Computed values

formula & space group & system & functional & remark & result \\
\hline
LiAg2PS4 & I-42m & S vacancy & DD-RSH-CAM & - & (1+/2+) defect level above the top of the valence band 0.61 eV; (1+/2+) defect level below the bottom of the conduction band 2.77 eV; (0/1+) defect level above the top of the valence band 0.85 eV; (0/1+) defect level below the bottom of the conduction band 2.53 eV \\
orthorhombic Sb$_2$Se$_3$ & Pnma & B$_{\mathrm{Sb}}$ defect, Wyck. 4c, x/a = 0.03, y/b = 0.25, z/c = 0.17 & HSE06 hybrid DFT & further charges may be stable & (2-/0) defect level above the top of the valence band 1.21 eV; (2-/0) defect level below the bottom of the conduction band 0.23 eV \\